Computed values

[DD-RSH-CAM] LiScNiGe (space group F-43m): computed electronic band gap = 0.61 eV
[HSE06] Ag2CuIn4(110) surface (space group C2/m), 4.1 Å thick film: computed electronic band gap = 0.00 eV
[PBE0-1/3] chalcopyrite AgInS2 (space group I-42d): computed electronic band gap = 2.79 eV [experiment: band gap 1.91 eV (chalcopyrite, 300 K, direct, photoconductivity)]
[HSE06] chalcopyrite-type ZnSnSb2: computed electronic band gap = 0.48 eV [experiment: band gap 0.4 eV (chalcopyrite, 298 K)]
[r²SCAN] AcSbO4 (space group P21/c): computed electronic band gap = 3.49 eV
[HISS] C12H4N2Te2 (space group P-1): computed electronic band gap = 1.23 eV
[DD-RSH-CAM] CsDyZnTe3 (space group Cmcm), on the r2SCAN+rVV10 structure (remark: 4f levels left out): computed electronic band gap = 2.42 eV [experiment: band gap 2.12 eV (approximate value)]
[HISS] Sn2TiSe4Te2 (space group C2/m), under 4.5 GPa: computed electronic band gap = 0.00 eV
[HSE03] YbGd2In3 (space group P-3m1): computed electronic band gap = 0.00 eV
[HSE06] ScMoN3 (space group Ama2), ε_biax = +3% in the (100) plane: computed electronic band gap = 1.76 eV
[HSE06] Sr3Ir2Sb4 (space group C2/m): computed electronic band gap = 0.00 eV
[rVV10] In5AlP4Bi2 (space group P3m1), constrained to the In5AlP4Sb2 lattice: computed electronic band gap = 0.00 eV